First-principles data

According to r²SCAN+rVV10 shifted to the HSE06 gap, Pm₃CeCs₃S₈ [R3̄m] has a zero-frequency electronic refractive index of 2.15, an ε∞ of 4.61, a refractive index n (λ = 589 nm) of 2.28, a static electronic birefringence of 0.145, a Δn at 589 nm of 0.217 and a threshold energy for direct absorption of 1 per micrometer of 2.65 eV.